First-principles data

Within r2SCAN+rVV10, cubic Al(111) grown on trigonal Ag2BaS2(0001) is found to have a shortest distance across of 2.34 Å and an interface dipole of 0.155 eV.

LaAu6Al4 [P-6m2] was studied in DFT (r2SCAN), where its states at the Fermi level per eV per atom of its element (La 5d) equals 0.88, its states at the Fermi level per eV per atom of its element (La 4f) equals 0.075, its states at the Fermi level per eV per atom of its element (Au 5d) equals 0.10 and its states at the Fermi level per eV per atom of its element (Al 3p) equals 0.35.